First-principles data

crystal  space group  theory  result
CsRbAsH  Cm  r2SCAN+rVV10  convex hull distance ΔE_hull 39 meV atom⁻¹; atomization energy per atom 2.19 eV atom⁻¹; theoretical density 3.96 g cm⁻³
Ag5CuBr12  P-1  r2SCAN+U+rVV10  convex hull distance ΔE_hull 15 meV atom⁻¹; theoretical density 5.26 g cm⁻³
TlHg2InBr8  P-1  r2SCAN+rVV10  convex hull distance ΔE_hull 42 meV atom⁻¹; atomization energy per atom 2.26 eV atom⁻¹; theoretical density 5.83 g cm⁻³; ΔHf (incl. SOC) -0.713 eV atom⁻¹
CdInO(AsO₄)  C2/c  r²SCAN  convex hull distance ΔE_hull 18 meV atom⁻¹; atomization energy per atom 4.11 eV atom⁻¹; theoretical density 5.92 g cm⁻³
C₁₄H₁₅AlBCl₄NO₂  P-1  r2SCAN+rVV10  convex hull distance ΔE_hull 172 meV atom⁻¹; atomization energy per atom 4.88 eV atom⁻¹; theoretical density 1.57 g cm⁻³
RbBBr4  Cmcm  r2SCAN+rVV10  convex hull distance ΔE_hull 14 meV atom⁻¹; atomization energy per atom 3.24 eV atom⁻¹; theoretical density 3.49 g cm⁻³
Cs₃MoBr₇  Cm  r2SCAN+U+rVV10  convex hull distance ΔE_hull 95 meV atom⁻¹; theoretical density 4.10 g cm⁻³
Fe(H₃PO₄)₂(H₂PO₄)₂  P-1  r2SCAN+U+rVV10  convex hull distance ΔE_hull 0.0 meV atom⁻¹; theoretical density 2.53 g cm⁻³
NaLaOsO₆  P312  r²SCAN  convex hull distance ΔE_hull 62 meV atom⁻¹; atomization energy per atom 5.27 eV atom⁻¹; theoretical density 5.80 g cm⁻³; ΔHf (incl. SOC) -1.912 eV atom⁻¹
Sr₂MnHfO₆  P4/mmm  r2SCAN+U  convex hull distance ΔE_hull 69 meV atom⁻¹; theoretical density 6.67 g cm⁻³; ΔHf (incl. SOC) -3.078 eV atom⁻¹
MFM-300(Sc) (C₁₆H₈O₁₀Sc₂)  -  r2SCAN+rVV10  convex hull distance ΔE_hull 170 meV atom⁻¹; atomization energy per atom 5.89 eV atom⁻¹; theoretical density 1.02 g cm⁻³
Ba₂HgBiP  P2₁/m  r2SCAN+rVV10  convex hull distance ΔE_hull 6 meV atom⁻¹; atomization energy per atom 3.23 eV atom⁻¹; theoretical density 6.57 g cm⁻³; ΔHf (incl. SOC) -0.992 eV atom⁻¹